Calculated properties

| Compound | Symmetry | Method | Total magnetic moment [μB per formula unit] |
|---|---|---|---|
| ruarsite (RuAsS) | P2₁/c | HSE06 | 0.00 |
| LiPbF3 | Amm2 | r2SCAN | 0.00 |